Computed values

## orthorhombic La4Pd3Si(001) surface (Pmm2), La termination above Si and, on the other side, La termination above Pd, Pd, La and La
r²SCAN results
avg. surface energy γs: 0.69 J/m²
mean tensile surface stress τ (in-plane average): 1.3 N/m

## orthorhombic Ca3MgPd3(001) surface (Cmcm), CaPd termination above Ca and, on the other side, Ca termination above Pd
r²SCAN results
avg. surface energy γs: 0.90 J/m²
mean tensile surface stress τ (in-plane average): 0.7 N/m

## hexagonal MgRh6As4(10-11) surface (P-6m2), half a plane of Rh termination above Mg and, on the other side, half a plane of Rh termination above As
r²SCAN results
avg. surface energy γs: 1.28 J/m²
mean tensile surface stress τ (in-plane average): 1.1 N/m

## orthorhombic MnFe2B4(011) surface (Immm), Mn termination above B and, on the other side, B termination above Fe
r²SCAN results
avg. surface energy γs: 2.99 J/m²
mean tensile surface stress τ (in-plane average): 2.3 N/m

## tetragonal Ti8N5(001) surface (P-4m2), Ti termination above 2 N and, on the other side, Ti2N termination above Ti and N
r²SCAN results
avg. surface energy γs: 1.82 J/m²
mean tensile surface stress τ (in-plane average): 4.9 N/m

## orthorhombic Y2Ir5B4(111) surface (Fmmm), Ir termination above Y and, on the other side, Y termination above B
r²SCAN results
avg. surface energy γs: 2.26 J/m²
mean tensile surface stress τ (in-plane average): 1.4 N/m

## CoN (F-43m), (111) surface, ending in Co over N and, on the other side, ending in N over Co
r²SCAN results
avg. surface energy γs: 1.40 J/m²
mean tensile surface stress τ (in-plane average): 3.1 N/m

## hexagonal DyCuGe(0001) surface (P63mc), Cu termination above Ge and, on the other side, Dy termination above Ge
r²SCAN results
avg. surface energy γs: 1.72 J/m²
mean tensile surface stress τ (in-plane average): 1.2 N/m

## orthorhombic ordered Mg0.5Cd0.5Te(001) surface (Amm2), half a plane of Mg termination above 2 Te and, on the other side, half a plane of Mg termination above Te
r²SCAN+rVV10 results
avg. surface energy γs: 0.41 J/m²
mean tensile surface stress τ (in-plane average): 0.0 N/m

## tetragonal Sr2RhO4(101) surface (I4/mmm), half a plane of Sr termination above O
r²SCAN results
avg. surface energy γs: 1.26 J/m²
mean tensile surface stress τ (in-plane average): 1.0 N/m

## hexagonal CoNi7(10-10) surface (P-6m2), 2 Ni termination above CoNi and, on the other side, 2 Ni termination above 2 Ni and CoNi
r²SCAN results
avg. surface energy γs: 2.20 J/m²
mean tensile surface stress τ (in-plane average): 1.6 N/m

## MgGaMoO4 (Imma), (110) surface, ending in half a plane of Ga over MgMoO4
r²SCAN+U results
avg. surface energy γs: 1.62 J/m²
filled surface-state level above Ev: 0.58 eV
offset of the empty surface band minimum below the bulk CBM: 0.98 eV
mean tensile surface stress τ (in-plane average): 0.8 N/m